Computed values

Crystal & Space group & System & Method & Result \\
\hline
rhombohedral Sc$_4$Zr$_3$O$_{12}$ (scandium zirconate) & R3, rhombohedral & neutral vacancy on the O sublattice & r²SCAN with the RPA's correction & vacancy formation energy for the most electronegative species with RPA correction 6.62 eV \\
Cu4ZrS4 & I-42m & (001) surface & r²SCAN & specific surface energy 0.24 J m-2 \\